First-principles data

Q: What does HSE06 give for Ba4IrO6 (R-3c, rhombohedral)?
A: The theoretical smallest direct band-gap energy Eg,dir is 1.56 eV.